First-principles data

1. samarium ferroborate (R32, rhombohedral): r2SCAN+U and HSE06 maximum longitudinal piezoelectric coefficient e33* 0.98 C m⁻², longitudinal piezoelectric d constant maximised over direction 10.8 pC/N, largest shear piezoelectric strain coefficient 25.2 pC/N, absolute hydrostatic piezoelectric constant dh 0.0 pC/N, maximum longitudinal piezoelectric voltage coefficient 73.9 mV m/N, square of the maximum thickness-mode electromechanical coupling factor 2.4 %
2. MgPd₃Sn (C2/c, monoclinic): r²SCAN interband imaginary permittivity ε″ at 0.5 eV 65, interband imaginary permittivity ε″ at 0.75 eV 29, interband imaginary permittivity ε″ at 1 eV 20, interband imaginary permittivity ε″ at 1.25 eV 13, interband imaginary permittivity ε″ at 1.5 eV 11, interband imaginary permittivity ε″ at 2 eV 8.2
3. CoCrN2 (I-42d): r²SCAN average QTAIM atomic volume of Co 10.0 Å³, average QTAIM atomic volume of Cr 8.3 Å³, average QTAIM atomic volume of N 11.6 Å³
4. X2-scandium oxyorthosilicate: r²SCAN electron Fröhlich parameter αe 5.88, average LO phonon energy 76 meV
5. V₂MoRh (P4/mmm, tetragonal): r²SCAN n(V 3d) per atom summed over filled states 3.8, occupied V 3d band center relative to the Fermi level -2.29 eV, n(Mo 4d) per atom summed over filled states 5.4, occupied Mo 4d band center relative to the Fermi level -2.67 eV, n(Rh 4d) per atom summed over filled states 8.3, occupied Rh 4d band center relative to the Fermi level -3.56 eV
6. LiGd₂OsO₆ (P2₁/c, monoclinic): r²SCAN cell volume per atom 12 A^3/atom
7. Ni2SnP (Pnma): r²SCAN Ni–P nearest-neighbor distance 2.18 Å, Ni–Sn nearest-neighbor distance 2.57 Å
8. LaInOSe₂ (P4/nmm, tetragonal), p-type transport: r2SCAN + SOC (remark: The undoped crystal's own electrons and holes change the coefficient by 10 μV/K or more up to 10¹⁸ per cm³ at 900 K, and the second set's often at heavier doping and lower temperature too. Those values hang on the gap, and on giving electrons and holes the same relaxation time. r2SCAN usually makes a gap too narrow. HSE06 gives these bands a gap of 1.59 eV) thermoelectric power (TEP) at room temperature with doping of 1e+18 per cubic centimetre 474 μV K⁻¹, thermoelectric power (TEP) at room temperature with doping of 1e+19 per cubic centimetre 280 μV K⁻¹, thermoelectric power (TEP) at room temperature with doping of 1e+20 per cubic centimetre 115 μV K⁻¹, thermoelectric power (TEP) at room temperature with doping of 1e+21 per cubic centimetre 56 μV K⁻¹